DFT results

monoclinic BiBa₆S₂I₃ (C2/m) was studied in r2SCAN+rVV10, where its plasma energy ħω_p equals 2.74 eV, its Fermi-surface rms average of vF equals 5.50 ×10⁵ m/s, its interconnect figure of merit ρλ equals 37.0 ×10⁻¹⁶ Ω m², its minimum plasma frequency equals 2.48 eV, its maximum plasma energy ħω_p equals 2.87 eV and its resistivity scaling figure of merit ρλ for the best axis equals 34.2 ×10⁻¹⁶ Ω m².

tetragonal Fe₄MnB₂P (I4/mcm) was studied in r²SCAN, where its plasma energy ħω_p equals 3.56 eV, its Fermi-surface rms average of vF equals 2.84 ×10⁵ m/s, its interconnect figure of merit ρλ equals 12.5 ×10⁻¹⁶ Ω m², its minimum plasma frequency equals 3.37 eV, its maximum plasma energy ħω_p equals 3.65 eV and its resistivity scaling figure of merit ρλ for the best axis equals 12.2 ×10⁻¹⁶ Ω m².

Within r²SCAN, orthorhombic InCu₃La₂ (Fmmm) is found to have a plasma energy ħω_p of 3.16 eV, a Fermi-surface rms average of vF of 3.10 ×10⁵ m/s, an interconnect figure of merit ρλ of 17.4 ×10⁻¹⁶ Ω m², a minimum plasma frequency of 2.39 eV, a maximum plasma energy ħω_p of 3.50 eV and a resistivity scaling figure of merit ρλ for the best axis of 14.1 ×10⁻¹⁶ Ω m².

Au2ZnGa2 (P-3m1) was studied in r²SCAN, where its plasma energy ħω_p equals 6.07 eV, its Fermi-surface rms average of vF equals 10.1 ×10⁵ m/s, its interconnect figure of merit ρλ equals 13.9 ×10⁻¹⁶ Ω m², its minimum plasma frequency equals 6.06 eV, its maximum plasma energy ħω_p equals 6.07 eV and its resistivity scaling figure of merit ρλ for the best axis equals 13.1 ×10⁻¹⁶ Ω m².

La2TlGe2 (P4/mbm) was studied in r²SCAN, where its plasma energy ħω_p equals 3.36 eV, its Fermi-surface rms average of vF equals 5.44 ×10⁵ m/s, its interconnect figure of merit ρλ equals 25.6 ×10⁻¹⁶ Ω m², its minimum plasma frequency equals 2.71 eV, its maximum plasma energy ħω_p equals 4.39 eV and its resistivity scaling figure of merit ρλ for the best axis equals 13.9 ×10⁻¹⁶ Ω m².

orthorhombic TaTe₅ (Cmcm) was studied in r2SCAN+rVV10, where its plasma energy ħω_p equals 3.32 eV, its Fermi-surface rms average of vF equals 5.43 ×10⁵ m/s, its interconnect figure of merit ρλ equals 30.8 ×10⁻¹⁶ Ω m², its minimum plasma frequency equals 0.76 eV, its maximum plasma energy ħω_p equals 4.48 eV and its resistivity scaling figure of merit ρλ for the best axis equals 20.1 ×10⁻¹⁶ Ω m².

tetragonal Al₂Cu₂Ba (I4/mmm) was studied in r²SCAN, where its plasma energy ħω_p equals 5.06 eV, its Fermi-surface rms average of vF equals 6.52 ×10⁵ m/s, its interconnect figure of merit ρλ equals 13.7 ×10⁻¹⁶ Ω m², its minimum plasma frequency equals 3.66 eV, its maximum plasma energy ħω_p equals 5.63 eV and its resistivity scaling figure of merit ρλ for the best axis equals 11.4 ×10⁻¹⁶ Ω m².

Within r²SCAN, hexagonal BiAl₅Sr₅ (P6̄m2) is found to have a plasma energy ħω_p of 0.80 eV, a Fermi-surface rms average of vF of 3.20 ×10⁵ m/s, an interconnect figure of merit ρλ of 264 ×10⁻¹⁶ Ω m², a minimum plasma frequency of 0.77 eV, a maximum plasma energy ħω_p of 0.87 eV and a resistivity scaling figure of merit ρλ for the best axis of 233 ×10⁻¹⁶ Ω m².

tetragonal InZnTi₂ (I4/mmm) was studied in r²SCAN, where its plasma energy ħω_p equals 3.62 eV, its Fermi-surface rms average of vF equals 5.56 ×10⁵ m/s, its interconnect figure of merit ρλ equals 21.9 ×10⁻¹⁶ Ω m², its minimum plasma frequency equals 2.05 eV, its maximum plasma energy ħω_p equals 4.19 eV and its resistivity scaling figure of merit ρλ for the best axis equals 16.9 ×10⁻¹⁶ Ω m².

orthorhombic Sn₄Rh₂Sr (Pnma) was studied in r²SCAN, where its plasma energy ħω_p equals 3.46 eV, its Fermi-surface rms average of vF equals 5.78 ×10⁵ m/s, its interconnect figure of merit ρλ equals 25.0 ×10⁻¹⁶ Ω m², its minimum plasma frequency equals 1.93 eV, its maximum plasma energy ħω_p equals 5.28 eV and its resistivity scaling figure of merit ρλ for the best axis equals 11.1 ×10⁻¹⁶ Ω m².

monoclinic Ir₃Rh₃Ti₂ (Pm) was studied in r²SCAN, where its plasma energy ħω_p equals 4.69 eV, its Fermi-surface rms average of vF equals 4.22 ×10⁵ m/s, its interconnect figure of merit ρλ equals 10.2 ×10⁻¹⁶ Ω m², its minimum plasma frequency equals 4.58 eV, its maximum plasma energy ħω_p equals 4.81 eV and its resistivity scaling figure of merit ρλ for the best axis equals 9.83 ×10⁻¹⁶ Ω m².

Within r2SCAN+rVV10, CuSbSe2 (Pm) is found to have a plasma energy ħω_p of 0.41 eV, a Fermi-surface rms average of vF of 2.91 ×10⁵ m/s, a minimum plasma frequency of 0.27 eV, a maximum plasma energy ħω_p of 0.50 eV and a resistivity scaling figure of merit ρλ for the best axis of 663 ×10⁻¹⁶ Ω m².

orthorhombic GaRhLaCa (Amm2) was studied in r²SCAN, where its plasma energy ħω_p equals 3.21 eV, its Fermi-surface rms average of vF equals 3.80 ×10⁵ m/s, its interconnect figure of merit ρλ equals 19.2 ×10⁻¹⁶ Ω m², its minimum plasma frequency equals 2.56 eV, its maximum plasma energy ħω_p equals 3.88 eV and its resistivity scaling figure of merit ρλ for the best axis equals 14.4 ×10⁻¹⁶ Ω m².

MnCoSn4 (I4/m) was studied in r²SCAN, where its plasma energy ħω_p equals 2.76 eV, its Fermi-surface rms average of vF equals 5.31 ×10⁵ m/s, its interconnect figure of merit ρλ equals 37.7 ×10⁻¹⁶ Ω m², its minimum plasma frequency equals 2.59 eV, its maximum plasma energy ħω_p equals 3.08 eV and its resistivity scaling figure of merit ρλ for the best axis equals 30.3 ×10⁻¹⁶ Ω m².

Within r²SCAN, Au4In (P21/c) is found to have a plasma energy ħω_p of 5.81 eV, a Fermi-surface rms average of vF of 10.0 ×10⁵ m/s, an interconnect figure of merit ρλ of 15.7 ×10⁻¹⁶ Ω m², a minimum plasma frequency of 5.07 eV, a maximum plasma energy ħω_p of 6.53 eV and a resistivity scaling figure of merit ρλ for the best axis of 13.6 ×10⁻¹⁶ Ω m².

monoclinic AlY₂Si (P2₁/m) was studied in r²SCAN, where its plasma energy ħω_p equals 2.31 eV, its Fermi-surface rms average of vF equals 3.75 ×10⁵ m/s, its interconnect figure of merit ρλ equals 36.5 ×10⁻¹⁶ Ω m², its minimum plasma frequency equals 0.90 eV, its maximum plasma energy ħω_p equals 3.76 eV and its resistivity scaling figure of merit ρλ for the best axis equals 14.2 ×10⁻¹⁶ Ω m².

InBi (Fm-3m) was studied in r2SCAN+rVV10, where its plasma energy ħω_p equals 8.32 eV, its Fermi-surface rms average of vF equals 11.3 ×10⁵ m/s and its interconnect figure of merit ρλ equals 8.66 ×10⁻¹⁶ Ω m².

Within r2SCAN+rVV10, MnPdSb6 (C2/m) is found to have a plasma energy ħω_p of 3.08 eV, a Fermi-surface rms average of vF of 4.69 ×10⁵ m/s, an interconnect figure of merit ρλ of 26.5 ×10⁻¹⁶ Ω m², a minimum plasma frequency of 3.02 eV, a maximum plasma energy ħω_p of 3.12 eV and a resistivity scaling figure of merit ρλ for the best axis of 25.9 ×10⁻¹⁶ Ω m².

monoclinic ordered NiGe₀.₂₅Si₀.₇₅ (Pm) was studied in r²SCAN, where its plasma energy ħω_p equals 5.40 eV, its Fermi-surface rms average of vF equals 7.32 ×10⁵ m/s, its interconnect figure of merit ρλ equals 12.8 ×10⁻¹⁶ Ω m², its minimum plasma frequency equals 5.10 eV, its maximum plasma energy ħω_p equals 5.65 eV and its resistivity scaling figure of merit ρλ for the best axis equals 10.9 ×10⁻¹⁶ Ω m².

Within r²SCAN, trigonal GaPt₉Y₃B₂ (P3̄m1) is found to have a plasma energy ħω_p of 2.12 eV, a Fermi-surface rms average of vF of 4.47 ×10⁵ m/s, an interconnect figure of merit ρλ of 52.4 ×10⁻¹⁶ Ω m², a minimum plasma frequency of 1.98 eV, a maximum plasma energy ħω_p of 2.37 eV and a resistivity scaling figure of merit ρλ for the best axis of 40.6 ×10⁻¹⁶ Ω m².

Within r²SCAN, tetragonal Sn₄InPt₃La₂ (P4̄m2) is found to have a plasma energy ħω_p of 4.27 eV, a Fermi-surface rms average of vF of 6.84 ×10⁵ m/s, an interconnect figure of merit ρλ of 19.7 ×10⁻¹⁶ Ω m², a minimum plasma frequency of 2.86 eV, a maximum plasma energy ħω_p of 4.82 eV and a resistivity scaling figure of merit ρλ for the best axis of 15.9 ×10⁻¹⁶ Ω m².

hexagonal Nb₆InTe₈ (P6̄) was studied in r²SCAN, where its plasma energy ħω_p equals 1.95 eV, its Fermi-surface rms average of vF equals 3.19 ×10⁵ m/s, its interconnect figure of merit ρλ equals 44.3 ×10⁻¹⁶ Ω m², its minimum plasma frequency equals 0.45 eV, its maximum plasma energy ħω_p equals 3.32 eV and its resistivity scaling figure of merit ρλ for the best axis equals 15.6 ×10⁻¹⁶ Ω m².

Within r²SCAN, tetragonal ZnAuRhZr (I4̄m2) is found to have a plasma energy ħω_p of 1.90 eV, a Fermi-surface rms average of vF of 3.69 ×10⁵ m/s, an interconnect figure of merit ρλ of 61.8 ×10⁻¹⁶ Ω m², a minimum plasma frequency of 1.73 eV, a maximum plasma energy ħω_p of 1.98 eV and a resistivity scaling figure of merit ρλ for the best axis of 60.3 ×10⁻¹⁶ Ω m².

tetragonal Zn₅Rh₃ (I4/mmm) was studied in r²SCAN, where its plasma energy ħω_p equals 5.47 eV, its Fermi-surface rms average of vF equals 7.99 ×10⁵ m/s, its interconnect figure of merit ρλ equals 13.6 ×10⁻¹⁶ Ω m², its minimum plasma frequency equals 4.67 eV, its maximum plasma energy ħω_p equals 5.82 eV and its resistivity scaling figure of merit ρλ for the best axis equals 11.7 ×10⁻¹⁶ Ω m².

Within r²SCAN, hexagonal Ni₄HoB (P6/mmm) is found to have a plasma energy ħω_p of 3.65 eV, a Fermi-surface rms average of vF of 4.14 ×10⁵ m/s, an interconnect figure of merit ρλ of 16.0 ×10⁻¹⁶ Ω m², a minimum plasma frequency of 2.81 eV, a maximum plasma energy ħω_p of 4.93 eV and a resistivity scaling figure of merit ρλ for the best axis of 9.17 ×10⁻¹⁶ Ω m².

Within r2SCAN+rVV10, monoclinic IrPd₂Te₆ (C2/m) is found to have a plasma energy ħω_p of 3.07 eV, a Fermi-surface rms average of vF of 4.95 ×10⁵ m/s, an interconnect figure of merit ρλ of 28.7 ×10⁻¹⁶ Ω m², a minimum plasma frequency of 1.74 eV, a maximum plasma energy ħω_p of 3.56 eV and a resistivity scaling figure of merit ρλ for the best axis of 21.5 ×10⁻¹⁶ Ω m².

Within r²SCAN, tetragonal Rh₂CrSc (P4/mmm) is found to have a plasma energy ħω_p of 3.82 eV, a Fermi-surface rms average of vF of 3.58 ×10⁵ m/s, an interconnect figure of merit ρλ of 13.2 ×10⁻¹⁶ Ω m², a minimum plasma frequency of 3.40 eV, a maximum plasma energy ħω_p of 4.01 eV and a resistivity scaling figure of merit ρλ for the best axis of 12.2 ×10⁻¹⁶ Ω m².

Within r²SCAN, PdSc6Se3S2 (C2/m) is found to have a plasma energy ħω_p of 2.55 eV, a Fermi-surface rms average of vF of 3.17 ×10⁵ m/s, an interconnect figure of merit ρλ of 25.5 ×10⁻¹⁶ Ω m², a minimum plasma frequency of 1.98 eV, a maximum plasma energy ħω_p of 2.96 eV and a resistivity scaling figure of merit ρλ for the best axis of 20.0 ×10⁻¹⁶ Ω m².

YRhAgIn (F-43m) was studied in r²SCAN, where its plasma energy ħω_p equals 5.41 eV, its Fermi-surface rms average of vF equals 6.24 ×10⁵ m/s and its interconnect figure of merit ρλ equals 10.7 ×10⁻¹⁶ Ω m².

cubic ZnPtGe (F4̄3m) was studied in r²SCAN, where its plasma energy ħω_p equals 7.93 eV, its Fermi-surface rms average of vF equals 10.3 ×10⁵ m/s and its interconnect figure of merit ρλ equals 8.20 ×10⁻¹⁶ Ω m².

tetragonal AlZn₂Mg₂ (P4/mbm) was studied in r²SCAN, where its plasma energy ħω_p equals 7.62 eV, its Fermi-surface rms average of vF equals 11.3 ×10⁵ m/s, its interconnect figure of merit ρλ equals 10.0 ×10⁻¹⁶ Ω m², its minimum plasma frequency equals 7.19 eV, its maximum plasma energy ħω_p equals 8.42 eV and its resistivity scaling figure of merit ρλ for the best axis equals 8.59 ×10⁻¹⁶ Ω m².

Within r²SCAN, Zr3NiRhIrAl3 (P-6) is found to have a plasma energy ħω_p of 3.29 eV, a Fermi-surface rms average of vF of 3.86 ×10⁵ m/s, an interconnect figure of merit ρλ of 19.2 ×10⁻¹⁶ Ω m², a minimum plasma frequency of 1.74 eV, a maximum plasma energy ħω_p of 5.14 eV and a resistivity scaling figure of merit ρλ for the best axis of 8.23 ×10⁻¹⁶ Ω m².